DFT results

We ran r2SCAN on K2S2Te (Imm2) and found that its unit-cell volume (10 atoms) is 296.4 Å³.

We ran PBEsol on BiPSb2Y4 (P4/mmm) and found that its cell volume V is 219.2 Å³ and its number of atoms in the cell is 8.

We ran PBEsol on As2Ga4PSb (Cm) and found that its conventional cell volume (16 atoms) is 374.1 Å³.

When CuGaS2 (R-3m) is calculated with r2SCAN, the cell volume (hexagonal axes) is 230.7 Å³ and the number of atoms in the cell is 12.

We ran r2SCAN+rVV10 on CoMnSnTi (F-43m) and found that its volume of the unit cell is 216.6 Å³ and its number of atoms in the cell is 16.

We ran MACE-MPA-0 (machine-learned potential) on yttrium oxide (Y2O3) (Pccn) and found that its cell volume V is 304.0 Å³, its number of formula units Z is 4 and its volume per atom is 15.20 Å³.

We ran HSE06 on Hf2RhZn (Fm-3m) and found that its unit cell volume is 284.5 Å³, its number of formula units Z is 4 and its volume per atom is 17.78 Å³.

We ran r2SCAN on Sn2Sr3Zn2 (Immm) and found that its unit-cell volume is 433.8 Å³ and its number of formula units Z is 2.